Computed values

Task: estimate the HSE06 result for Nb_Hf in amorphous Hf0.1818Si0.1818N0.1818O0.4545 (remark: this method failed its lab check in oxides; a learned potential made the glass).
Answer: standard deviation of the (+1/0) charge transition level above the VBM across sites 0.38 eV and standard deviation of the (0/-1) charge transition level above the VBM across sites 0.22 eV

Q: What does WC give for C1 Ga1 Hf2 (R-3m)?
A: The density of electronic states g(E) within roughly 0.4 eV on either side of the Fermi level is 0.304 states/eV per atom.

Q: What does r²SCAN+rVV10 give for F2 H4 N1 O2 P1 (Pnma)?
A: The formation energy relative to the convex hull is 0.0 meV/atom, the cohesive energy (E_coh) is 4.11 eV atom⁻¹ and the theoretical density is 2.06 g cm⁻³.

Task: estimate the r²SCAN with HSE06 band edges result for Sb_i in As1 O5 Sb1 (P212121) (remark: further charges may be stable).
Answer: E_ZPL (electron capture, initial charge +2) 2.00 eV, reorganisation energy λ for electron capture by a centre of charge +2 1.37 eV, average phonon energy ⟨ħω⟩ for electron trapping at a defect of charge +2 32 meV, lower limit of the Huang-Rhys parameter for electron capture at q = +2 43.1 and classical NMP barrier (e⁻ capture, initial charge state +2) 0.07 eV

Q: What does r2SCAN give for ordered Hf0.875Ti0.125O2 (P-1) (at 300 K)?
A: The κ_lat (a axis) is 6.1 W/(m·K), the lattice thermal conductivity along the b axis is 5.4 W/(m·K) and the lattice thermal conductivity κl in the c direction is 5.2 W/(m·K).

Q: What does HSE06 give for C_La in hexagonal lanthana (remark: C_La(-3) can rearrange into a lower defect; C_La can rearrange into a lower defect; the host may rearrange around C_La(-3))?
A: The metastable (2-/3-) charge transition level above the VBM is 3.59 eV and the metastable (2-/3-) charge transition level below the CBM is 1.71 eV.

Q: What does r2SCAN give for Ag1 As2 Pd7 (I4/mmm)?
A: The EFG tensor eigenvalue Vzz for Ag is 0.38 ×10²¹ V/m², the EFG asymmetry (Ag) is 0.00, the EFG tensor eigenvalue Vzz for As is -0.61 ×10²¹ V/m², the EFG asymmetry (As) is 0.00, the As NQCC (absolute value) is 4.59 MHz and the highest ν_NQR(As) is 2.29 MHz.

Task: estimate the r2SCAN result for B2 C1 La1 Ni1 Rh1 (I-4m2).
Answer: shear modulus of elasticity 77.1 GPa, Young's modulus 203 GPa, Poisson's coefficient ν 0.32, theoretical density 7.52 g cm⁻³, K 189 GPa and universal elastic anisotropy index 0.56

Task: estimate the r2SCAN result for Fe1 K1 N3 Np1 (P-1).
Answer: cohesive energy (E_coh) 4.78 eV atom⁻¹, theoretical density 5.92 g cm⁻³ and formation enthalpy with spin-orbit coupling -0.754 eV atom⁻¹

Q: What does r²SCAN+U give for O20 V1 Zr9 (P1)?
A: The avg. Bader charge (Zr) is 2.68 e, the avg. Bader charge (V) is 2.23 e and the avg. Bader charge (O) is -1.32 e.

Task: estimate the MACE-MPA-0 (machine-learned potential) result for Ag4 Pd1 Sc1 (F-43m).
Answer: frequency of the lowest Γ-point optical mode (negative values denote imaginary frequencies) -40.28 cm⁻¹

Task: estimate the r2SCAN result for Ag3 Hf1 S8 Sc3 (C2/m) (remark: has imaginary modes; without LO-TO splitting).
Answer: maximum zone-center phonon frequency (no LO-TO splitting) 328 cm⁻¹